Calculated properties

1. LaInF4 (C2/c): r2SCAN unit-cell volume (Z = 4) 498.2 Å³, volume per atom 20.76 Å³
2. Fe3Ni (Fm-3m, no. 225): LDA unit-cell volume (Z = 4) 169.9 Å³, volume per atom 10.62 Å³
3. W2CuSn (P-3m1, no. 164): r2SCAN unit-cell volume 1283 Å³, number of atoms in the cell 72
4. LaMnRuSi2 (I-4m2, no. 119): r2SCAN unit-cell volume 177.5 Å³, number of formula units Z 2
5. Cd3Pt4In (I4/mmm, no. 139): PBEsol unit-cell volume (Z = 2) 268.4 Å³
6. Ba16Cu7Hf2Te7O48 (P4/mmm, no. 123): r2SCAN+U unit-cell volume (80 atoms) 1098 Å³
7. Sr2AuP (R-3m, no. 166): PBEsol unit-cell volume (hexagonal axes) 362.2 Å³, number of formula units Z 3
8. BaLa3Al8 (P3m1, no. 156): TM unit-cell volume 270.7 Å³, number of atoms in the cell 12
9. Mg2GeO4 (P-3m1, no. 164): SevenNet-l3i5 (machine-learned potential) unit-cell volume (14 atoms) 159.4 Å³
10. La2Ni3Ge (P-6m2): SevenNet-l3i5 (machine-learned potential) unit-cell volume (Z = 1) 120.6 Å³, volume per atom 20.09 Å³
11. Ba3SiO (Imma, no. 74): PET-OMAD-S (machine-learned potential) unit-cell volume 594.7 Å³, number of formula units Z 4
12. WRh2 (Cmcm, no. 63): HSE06 unit-cell volume (12 atoms) 168.8 Å³
13. cubic TiS2 (Fd-3m, no. 227): r2SCAN unit-cell volume 943.9 Å³, number of formula units Z 16
14. orthorhombic BaH2: r2SCAN+D3 unit-cell volume (Z = 4) 218.0 Å³
15. Cs2Lu2Sn3O10 (Cmcm, no. 63): r2SCAN unit-cell volume 1322 Å³, number of formula units Z 4
16. Li2MoF6 (P312): r2SCAN unit-cell volume (Z = 1) 98.45 Å³, volume per atom 10.94 Å³